First-principles data

crystal & space group & functional & result \\
\hline
CaCo4(TeO3)4Cl2 & C2/c, no. 15 & HSE06+D3 & unit-cell volume 1404 Å³; number of formula units Z 4 \\
ordered Lu2Si1.5Ge0.5O7 & Pm, no. 6 & DFT (PBEsol) & conventional cell volume 273.7 Å³; number of atoms in the cell 22; volume per atom 12.44 Å³ \\
Ba3Fe2O5(OH)4 & P1, no. 1 & r2SCAN+rVV10 & unit cell volume 196.6 Å³; number of atoms in the cell 18 \\
Sr2Sc2O5 & C2/m, no. 12 & r2SCAN meta-GGA & cell volume 265.5 Å³; number of atoms in the cell 18 \\
Mg2CdZn3Te6 & P3m1, no. 156 & BLYP & volume of the conventional unit cell (Z = 1) 413.9 Å³ \\
Tl2ThTe3 & P21/m, no. 11 & r2SCAN+rVV10 & volume of the unit cell 447.5 Å³; number of formula units Z 2 \\
Li2PtSn & F-43m, no. 216 & r2SCAN+rVV10 & unit-cell volume 248.0 Å³; number of atoms in the cell 16 \\
ZnGaAlO4 & Cmcm & r2SCAN meta-GGA & unit cell volume (Z = 4) 285.9 Å³ \\
V3Ru3Ga2 & R3m & HSEsol & unit cell volume (hexagonal axes, 24 atoms) 310.1 Å³; volume per atom 12.92 Å³ \\
zinc squarate (ZnC4O4) & C2/m, no. 12 & r2SCAN meta-GGA & cell volume 195.5 Å³; number of formula units Z 2 \\
W3ReS4Te4 & Pm, no. 6 & PBE+D3(BJ) & cell volume V (Z = 1) 255.4 Å³; volume per atom 21.28 Å³ \\
Cs3AuPb4 & Pmmn, no. 59 & r2SCAN meta-GGA & cell volume V (16 atoms) 731.0 Å³ \\